Calculated properties

At the r2SCAN+rVV10 level, C6H8GdNO9S in P-1 shows an electron mass (at 2° from a) of 11 m_e.
At the r2SCAN+rVV10 level, Mg₃CdCl₈ in R3̄m shows an electron mass (in the ab plane) of 0.44 m_e and an electron mass (along c) of 0.68 m_e.
According to r2SCAN+U, Sc₄V₂O₉ in P3̄c1 has an electron mass (in the ab plane) of 5.3 m_e and an electron mass (along c) of 11 m_e.
At the r2SCAN+U level, TlCoCrF6 in Cm shows an electron mass (along c) of 0.80 m_e.
At the r²SCAN level, NaCuGa₂Se₄ in I4̄ shows an electron mass (in the ab plane) of 0.16 m_e and an electron mass (along c) of 0.15 m_e.
At the r2SCAN+rVV10 level, Zr₃TeI₇ in P3m1 shows an electron mass (in the ab plane) of 4.5 m_e and an electron mass (along c) of 3.5 m_e.
According to r2SCAN+U+rVV10, C₆H₁₀BaNiO₁₁ in Cc has an electron mass (at 19° from c) of 18 m_e, an electron mass (along b) of 34 m_e and an electron mass (at 19° from the normal to the bc plane) of 36 m_e.
At the r2SCAN+U+rVV10 level, CsTmMnBr6 in P312 shows an electron mass (in the ab plane) of 3.0 m_e and an electron mass (along c) of 11 m_e.